Computed values

r²SCAN gives monoclinic Ni5Mn in Cm a ΔE_hull of 86 meV/atom, an E_coh per atom of 4.47 eV per atom, a N(EF) of 0.94 per eV per atom, an unrenormalised electronic heat capacity coefficient of 13.38 mJ/(mol K²) and a calculated density of 8.73 g/cm3.

r²SCAN predicts that Cu3Au-type Cu3Pd has a heat capacity at constant volume (50 K) of 26.4 J/(mol K), a heat capacity at constant volume (100 K) of 64.4 J/(mol K), a heat capacity at constant volume (200 K) of 88.4 J/(mol K), a heat capacity at constant volume (298 K) of 94.4 J/(mol K), a heat capacity at constant volume (600 K) of 98.4 J/(mol K) and a heat capacity at constant volume (1000 K) of 99.2 J/(mol K).

r²SCAN+U gives monoclinic Mn2Na3SbO6 in C2/m a S_vib(50 K) of 11 J/(mol K), a S_vib(100 K) of 54 J/(mol K), a S_vib(200 K) of 158 J/(mol K), a S_vib(298 K) of 247 J/(mol K), a S_vib(600 K) of 434 J/(mol K) and a S_vib(1000 K) of 582 J/(mol K).

PET-MAD, harmonic, on a structure that the potential relaxed and DFT didn't gives orthorhombic GaCaSb2 in Pbam a first phononic band gap edge ratio from a machine-learned interatomic potential (upper/lower, 1 when there is no gap) of 1, a zero-point energy from a machine-learned potential of 23.2 meV/atom and a vibrational entropy at 298 K from a machine-learning potential of 163.6 J/(mol K).

r²SCAN+rVV10 gives AuSn3Sb2 in Immm a ΔE_hull of 129 meV/atom, an E_coh per atom of 3.24 eV per atom, a N(EF) of 0.46 per eV per atom, an unrenormalised electronic heat capacity coefficient of 6.54 mJ/(mol K²), a calculated density of 8.59 g/cm3 and a ΔEf with SOC of 0.069 eV per atom.

r²SCAN predicts that orthorhombic AgRhSr2 in Amm2 has a ΔE_hull of 48 meV/atom, an E_coh per atom of 3.19 eV per atom, a N(EF) of 0.26 per eV per atom, an unrenormalised electronic heat capacity coefficient of 2.40 mJ/(mol K²) and a calculated density of 5.70 g/cm3.

PBEsol+DMFT gives VNi7 in Fm-3m (+3% biaxial strain in the (001) plane) a γel of 51.960 mJ/(mol K²).

PBEsol+DMFT predicts that YCrCo6 in P4/mmm has a γel of 47.144 mJ/(mol K²).

r²SCAN predicts that trigonal PdCaAsO6 in P312 has a heat capacity at constant volume (50 K) of 19.8 J/(mol K), a heat capacity at constant volume (100 K) of 61.2 J/(mol K), a heat capacity at constant volume (200 K) of 126.9 J/(mol K), a heat capacity at constant volume (298 K) of 165.6 J/(mol K), a heat capacity at constant volume (600 K) of 206.1 J/(mol K) and a heat capacity at constant volume (1000 K) of 217.8 J/(mol K).

r²SCAN+U predicts that orthorhombic FeLiSe4O10 in Pnc2 has a heat capacity at constant volume (50 K) of 58 J/(mol K), a heat capacity at constant volume (100 K) of 142 J/(mol K), a heat capacity at constant volume (200 K) of 250 J/(mol K), a heat capacity at constant volume (298 K) of 306 J/(mol K), a heat capacity at constant volume (600 K) of 368 J/(mol K) and a heat capacity at constant volume (1000 K) of 387 J/(mol K).

r²SCAN predicts that hexagonal ReNbSi in P-62m has a ΔE_hull of 9 meV/atom, an E_coh per atom of 6.78 eV per atom, a N(EF) of 0.70 per eV per atom, an unrenormalised electronic heat capacity coefficient of 4.95 mJ/(mol K²), a calculated density of 11.45 g/cm3 and a ΔEf with SOC of -0.541 eV per atom.

r²SCAN predicts that orthorhombic GaNiLa2Si2 in Imm2 has a ΔE_hull of 43 meV/atom, an E_coh per atom of 4.91 eV per atom, a N(EF) of 0.49 per eV per atom, an unrenormalised electronic heat capacity coefficient of 6.96 mJ/(mol K²) and a calculated density of 5.94 g/cm3.

PBEsol+DMFT gives orthorhombic Mo2VTiN2 in Imm2 a γel of 10.116 mJ/(mol K²).

PBEsol+DMFT gives SrCo2GeP in Cm a γel of 18.480 mJ/(mol K²).

r²SCAN gives orthorhombic red lead (Pb3O4) in Pbam a S_vib(50 K) of 34.3 J/(mol K), a S_vib(100 K) of 79.1 J/(mol K), a S_vib(200 K) of 154.0 J/(mol K), a S_vib(298 K) of 210.7 J/(mol K), a S_vib(600 K) of 323.4 J/(mol K) and a S_vib(1000 K) of 410.2 J/(mol K). Experimentally, Pb3O4 (tetragonal, P42/mbc) has a standard entropy of 212 J/(mol K) (298 K).

r²SCAN+rVV10 predicts that monoclinic AuCuBa3 in C2/m has a ΔE_hull of 32 meV/atom, an E_coh per atom of 3.21 eV per atom, a N(EF) of 0.80 per eV per atom, an unrenormalised electronic heat capacity coefficient of 9.40 mJ/(mol K²), a calculated density of 5.60 g/cm3 and a ΔEf with SOC of -0.288 eV per atom.